Simulation summary

Zr2SeS (P-3m1, no. 164) | r²SCAN | cell volume 301.2 Å³ | number of atoms in the cell 16
Ag2Si2O5 (Pbcn, no. 60) | r²SCAN | volume of the unit cell 505.4 Å³ | number of atoms in the cell 36 | volume per atom 14.04 Å³
YAuSSe (Cmm2, no. 35) | GGA-PBEsol | unit cell volume 349.4 Å³ | number of atoms in the cell 16
Hf4AlN2 (Cmcm, no. 63) | r²SCAN | cell volume 423.1 Å³ | number of formula units Z 4